formula; space group; functional; result
tetragonal YFe2SiP; I4mm, #107; r²SCAN+rVV10; "volume of the unit cell 140.2 Å³; number of formula units Z 2"
monoclinic Zr2Pt2S3Se5; Pm, #6; rev-vdW-DF2; cell volume V (12 atoms) 264.6 Å³
Ir7Pt; Cmmm; PBEsol; "unit cell volume 227.1 Å³; number of atoms in the cell 16"
tetragonal ZrNbCN; P4/mmm, #123; MACE-MPA-0 (machine-learned potential); unit cell volume (4 atoms) 47.05 Å³
monoclinic CsK2Lu3O6; C2/m, #12; HSE06; "cell volume (24 atoms) 390.7 Å³; volume per atom 16.28 Å³"
monoclinic Ga5TiO4; P2_1/c, #14; r2SCAN; "unit cell volume 1154 Å³; number of atoms in the cell 80"
Nb4W5Mo; P4/mmm; PBEsol; "cell volume 162.7 Å³; number of formula units Z 1"
hexagonal LaZrB4; P6/mmm, #191; PBEsol; "cell volume 69.95 Å³; number of atoms in the cell 6"
orthorhombic La2YNbO7; Ama2, #40; LDA; "conventional cell volume 596.3 Å³; number of formula units Z 4"
CaAgZn5; Pnma; r2SCAN; "volume of the conventional unit cell 466.5 Å³; number of formula units Z 4"
tetragonal SrAm2Ti2O7; I4/mmm, #139; r²SCAN+U; "unit cell volume 307.4 Å³; number of atoms in the cell 24"
tetragonal Fe3NiPt12; P4/mmm, #123; r2SCAN; "volume of the conventional unit cell 233.4 Å³; number of atoms in the cell 16; volume per atom 14.59 Å³"
MgCdSnGeO6; R3; PBEsol; "volume of the conventional unit cell (hexagonal axes) 336.9 Å³; number of formula units Z 3"
Sc3Al2N5; Immm; PET-OMAD-S (machine-learned potential); "unit cell volume 201.2 Å³; number of formula units Z 2"
tetragonal Ba2WTeO8; I-4, #82; SevenNet-0 (machine-learned potential); "unit cell volume 425.8 Å³; number of atoms in the cell 24"
Ca2RuH6; Fm-3m; r²SCANh; "conventional cell volume (Z = 4) 370.4 Å³; volume per atom 10.29 Å³"